Calculated properties

Pb<sub>5</sub>Se<sub>4</sub>Te (R-3m), under biaxial strain of +2% in the (0001) plane, other dimensions fixed by GGA-PBEsol → strain energy per atom 8.048 meV per atom, average in-plane stress (tensile positive) 2.106 GPa
Sr3P2F (C2/c), Sr 3d core level, reference: strontium, in space group 225 by r2SCAN meta-GGA → E<sub>B</sub> referred to the valence-band maximum (VBM) 132.98 eV, core-electron binding energy shift (ΔCEBE) -1.22 eV, initial-state contribution to the binding energy shift -2.14 eV, final-state relaxation component of ΔBE 0.93 eV